DFT results

crystal & space group & case & method & minimum Ga/Ge site-exchange energy [eV] \\
\hline
triclinic BGGSe & #1 & elements: Ga and Ge & hybrid DFT (HSE06) & 0.14 \\